When Mn4BeB3 (#6) is calculated with r²SCAN, the magnetization M is 1.11 Bohr magnetons per atom. We ran r²SCAN on BeTe (#186) and found that its magnetization M is 0.00 Bohr magnetons per atom.